Simulation summary

LiBa2AlS4 (P21/m); r2SCAN+rVV10; mean phonon frequency (Li): 326 cm-1; mean phonon frequency (Ba): 86 cm-1; mean phonon frequency (Al): 337 cm-1; mean phonon frequency (S): 213 cm-1
barium magnesium tetrafluoride (BaMgF4) (Cmcm), free carriers (electrons); HSE06 with spin–orbit coupling; Seebeck coefficient at 600 K (doping 1e+18 per cm³): -495 μV/K; Seebeck coefficient at 600 K (doping 1e+19 per cm³): -300 μV/K; Seebeck coefficient at 600 K (doping 1e+20 per cm³): -125 μV/K
C5H4ClNO2 (P21/c); r2SCAN+rVV10; energy of formation: -0.37 eV/atom
Li2Pd3B (P4332); r2SCAN meta-GGA; density: 7.36 g/cm³